At the r2SCAN+rVV10 shifted to the HSE06 gap level, C11H8AgN3O3S (P-1, no. 2) shows a refractive index at 589 nm in a direction 20° from the a axis of 1.60, a refractive index at 589 nm at 27° to the c axis of 1.95 and a refractive index at 589 nm in a direction 54° from the b axis of 1.99. According to DFT (LDA), Cl1 F1 Hg1 Tl2 (I$\bar{4}$m2) (remark: doubtful: the cell and its end members may not have kept one structure) has a formation energy referenced to the I4/mmm phases of HgTl$_{2}$F$_{2}$ and HgTl$_{2}$Cl$_{2}$ of 97.88 meV/atom.